Computed values

crystal & space group & case & functional & remark & result \\
\hline
crystalline Hf$_{3}$TaC$_{4}$–a-Al$_{2}$O$_{3}$ interface, with 2 O/nm² at the interface & - & - & DFT-r2SCAN & a learned potential made the glass; this method failed its lab check & effective work function 5.325 eV \\
Al3Ni4 & I4/mmm & - & DFT-r2SCAN & - & density of states within about 0.2 eV of the Fermi level 0.589 states/eV per atom \\
Ga$_{2}$SnTe & I$\bar{4}$2d & - & DFT-r2SCAN & - & density 5.35 g/cm³; energy above competing phases 36 meV/atom; cohesive energy 2.99 eV/atom \\
La$_{3}$Y$_{2}$Ag$_{3}$ & Immm & - & DFT-r2SCAN & - & electrons per atom (filled shells, Ag 4d) 9.7; band centre from the Fermi level (filled shells, Ag 4d) -5.08 eV \\
K3In2Bi2 & Immm & - & r²SCAN+rVV10 & - & unscreened plasma energy of free electrons 1.76 eV; least unscreened plasma energy over polarisations 0.82 eV; lowest plasmon 1.00 eV; interband onset 2.13 eV; width of clear window above plasmon 1.13 eV; sunlight absorbed by an opaque piece 66 % \\
C12H24N2O6S2V & P1 & - & DFT-HSE06 & - & sizes of the largest moments within atomic spheres (V) 0.71 μB; sizes of the largest moments within atomic spheres (O) 0.11 μB \\
Ge2ZrTiO8 & Cmm2 & - & mBEEF & - & computed band gap 2.39 eV \\
InGaZnO4 & P2/m & Ga on Zn's site next to a vacancy of In, an ordered alloy & DFT-HSE06 & Ga_Zn–v_In(0) can rearrange into a lower defect; Ga_Zn–v_In can rearrange into a lower defect & metastable transition level above valence band (0/-1) 0.73 eV; metastable transition level below conduction band (0/-1) 2.25 eV \\
Fe$_{2}$As$_{3}$S & Pm & - & DFT-r2SCAN & - & volume 15.0 Å³ per atom \\
Sn$_{2}$Pb$_{2}$CGe$_{3}$ & Pmm2 & - & DFT-HSE06 & - & density of states within about 0.2 eV of the Fermi level 0.118 states/eV per atom \\
AlTaO$_{4}$ & Pbcn & Ta-site Ti & r²SCAN with HSE06 band edges & further charges may be stable & unpaired electrons (charge 0) 1; unpaired electrons (charge -1) 0.00; unpaired electrons (charge -2) 1 \\
TlNiSbS$_{3}$ & P2$_{1}$/m & - & r²SCAN+rVV10 & - & energy above hull 99 meV/atom; cohesive energy 3.56 eV/atom; density 5.33 g/cm³; formation energy with spin-orbit coupling -0.321 eV/atom \\